| formula | symmetry | method | remark | result |
|---|---|---|---|---|
| cubic La4As | Pm-3m, No. 221 | PBEsol | - | unit-cell volume (5 atoms) 189.6 Å³ |
| La5N4As | Immm | SevenNet-0 (machine-learned potential) | - | unit cell volume (20 atoms) 419.6 Å³; volume per atom 20.98 Å³ |
| tetragonal Mg2Sc2Ti | I4/mmm, No. 139 | PET-MAD-S 1.6 (machine-learned potential) | - | conventional cell volume (Z = 2) 223.6 Å³; volume per atom 22.36 Å³ |
| rhombohedral Rb4Np3ZrS8 | R-3m, No. 166 | r2SCAN+rVV10 | - | cell volume (hexagonal axes) 1305 Å³; number of formula units Z 3 |
| anglesite (PbSO4) | Pnma | r2SCAN+D4 | - | cell volume 315.8 Å³; number of formula units Z 4 |
| ferroelectric LiNbO3 | R3c | PBE+D3 | - | cell volume (hexagonal axes, 30 atoms) 316.5 Å³ |
| Pb2TiGeO6 | P4mm | HSE06 | - | unit cell volume 132.9 Å³; number of atoms in the cell 10 |
| monoclinic Na2AsSe2S | C2/m, No. 12 | r2SCAN+rVV10 | - | cell volume V (Z = 4) 611.5 Å³ |
| orthorhombic CoRhGe | Cmcm, No. 63 | r2SCAN | - | unit cell volume 157.0 Å³; number of formula units Z 4; volume per atom 13.08 Å³ |
| tetragonal ZnNi2In | P4/mmm, No. 123 | r2SCAN | - | unit cell volume 53.63 Å³; number of formula units Z 1 |
| CsCl-type RbBr | Pm-3m, No. 221 | r2SCAN | - | cell volume 70.37 Å³; number of atoms in the cell 2 |
| tetragonal TaPV2O10 | P4, No. 75 | PBE | - | volume of the unit cell 180.3 Å³; number of formula units Z 1 |
| trigonal W2SnMoS8 | P3m1, No. 156 | r2SCAN+rVV10 | - | volume of the unit cell (Z = 1) 229.6 Å³ |
| cubic FeTiTe | F-43m, No. 216 | r2SCAN | - | unit cell volume (12 atoms) 199.6 Å³; volume per atom 16.63 Å³ |
| tetragonal UAuP2 | I4/mmm, No. 139 | LDA | - | conventional cell volume (16 atoms) 267.4 Å³; volume per atom 16.71 Å³ |
| Nb2Si2AsP | Pmma | r2SCAN | - | unit cell volume 188.4 Å³; number of atoms in the cell 12 |
| LaLu2O3N | Pnma | r2SCAN | - | volume of the unit cell (Z = 4) 396.5 Å³ |
| tetragonal LiNaMoSe4 | I-4, No. 82 | r2SCAN+D3(BJ) | doubtful: it relaxed to a cell whose proportions differ from the given one's by over 8% | unit cell volume (14 atoms) 418.8 Å³; volume per atom 29.92 Å³ |
| orthorhombic PtCd5 | Cmmm, No. 65 | HSE06 | - | cell volume V (12 atoms) 234.9 Å³ |
| monoclinic V2OF8 | P2/c, No. 13 | r2SCAN+U | - | cell volume V 616.9 Å³; number of atoms in the cell 44 |
| orthorhombic Ni3B | Cmcm, No. 63 | r2SCAN | - | unit cell volume (Z = 4) 146.2 Å³ |
| Ga3AlN2P2 | Cm | PBEsol | - | unit-cell volume (16 atoms) 242.5 Å³; volume per atom 15.15 Å³ |
| orthorhombic Mn3Al2Si | Cmmm, No. 65 | HSEsol | doubtful | volume of the unit cell 167.8 Å³; number of formula units Z 2 |
| monoclinic BiSbF8 | P2_1/m, No. 11 | r2SCAN+D4 | - | volume of the conventional unit cell 290.2 Å³; number of formula units Z 2 |
| orthorhombic Nb2WCo4Cu | Pmmm, No. 47 | PBEsol | - | cell volume (8 atoms) 100.6 Å³ |
| CaYTa2N4 | Pnnm | r2SCAN | - | unit cell volume 191.4 Å³; number of formula units Z 2; volume per atom 11.96 Å³ |
| double perovskite Sr2InSbO6 | - | HSE06 | - | conventional cell volume (20 atoms) 266.4 Å³; volume per atom 13.32 Å³ |
| tetragonal ZrSnSiGeO8 | I-4m2, No. 119 | HSE06 | - | unit-cell volume 268.3 Å³; number of atoms in the cell 24; volume per atom 11.18 Å³ |
| Pt2ZnSi | P63/mmc | r2SCAN | - | cell volume V 123.1 Å³; number of formula units Z 2; volume per atom 15.39 Å³ |
| VCo3Si4 | R3 | PET-OMat-S (machine-learned potential) | - | volume of the unit cell (hexagonal axes, Z = 3) 279.7 Å³; volume per atom 11.65 Å³ |
| In3AsS6 | R-3 | r2SCAN+rVV10 | - | cell volume (hexagonal axes, Z = 6) 1315 Å³ |
| cubic KH | Fm-3m, No. 225 | r2SCAN | - | cell volume V (8 atoms) 181.1 Å³; volume per atom 22.64 Å³ |